At the r2SCAN meta-GGA level, potassium trichlorostannate in No. 36 shows a unit cell volume (Z = 4) of 608.6 Å³. According to PET-MAD-S 1.6+D3(BJ) (machine-learned potential), C4H6N4O3S2 in No. 2 has a unit cell volume of 400.8 Å³ and a number of atoms in the cell of 38. According to r2SCAN meta-GGA, HfSiC2 in No. 160 has a unit cell volume (hexagonal axes, Z = 3) of 157.3 Å³. At the PET-OMAD-S (machine-learned potential) level, TiGe in P4/mmm shows a cell volume (Z = 1) of 30.41 Å³. At the DFT-LDA level, Cs2NaLiTe2 in No. 115 shows a conventional cell volume (6 atoms) of 208.3 Å³. At the WC level, BST50 in No. 225 shows a unit cell volume of 490.3 Å³, a number of atoms in the cell of 40 and a volume per atom of 12.26 Å³. At the DFT-LDA level, calcium disilicide in No. 212 shows a volume of the unit cell of 244.5 Å³, a number of atoms in the cell of 12 and a volume per atom of 20.37 Å³. According to MACE-MPA-0 (machine-learned potential), Au2SrSnO4 in No. 164 has a cell volume V of 142.0 Å³, a number of formula units Z of 1 and a volume per atom of 17.75 Å³. At the r2SCAN meta-GGA level, MnWO4 in P2/c shows a volume of the conventional unit cell (12 atoms) of 137.2 Å³. According to DFT (PBEsol), Sn2Ge5Si in P1 has a conventional cell volume (8 atoms) of 202.4 Å³. According to r2SCAN+rVV10, TlMnPuSe3 in No. 63 has a unit cell volume (24 atoms) of 669.1 Å³. At the MACE-MPA-0 (machine-learned potential) level, Mg4CuO5 in I4/m shows a conventional cell volume (20 atoms) of 193.0 Å³ and a volume per atom of 9.648 Å³. According to r2SCAN+U, CuMnF6 in P-1 has a volume of the conventional unit cell (8 atoms) of 92.24 Å³. At the r2SCAN meta-GGA level, Er2Co2Sn in No. 71 shows a volume of the conventional unit cell of 193.8 Å³ and a number of atoms in the cell of 10. According to PET-OMAD-S (machine-learned potential), LiCuPb in No. 194 has a unit cell volume of 106.1 Å³ and a number of atoms in the cell of 6. According to DFT (PBEsol), Ti6CrSb2 in No. 38 has a cell volume V (18 atoms) of 308.8 Å³ and a volume per atom of 17.15 Å³.